{"formula": "tetragonal sodium azide", "sg": "I4/mcm", "xc": "DFT (r2SCAN)", "strongest Raman line above 50 cm⁻¹ [cm⁻¹]": 150, "scattering efficiency of the strongest Raman line above 50 cm⁻¹ [10⁻⁹ per cm and steradian]": 404.9, "scattering efficiency of all the Raman lines above 50 cm⁻¹, longitudinal ones aside [10⁻⁹ per cm and steradian]": 879.9, "share of the strongest Raman line in the area of all above 50 cm⁻¹, longitudinal ones aside [%]": 46, "highest vibration at Γ, without the longitudinal shift [cm⁻¹]": 2127}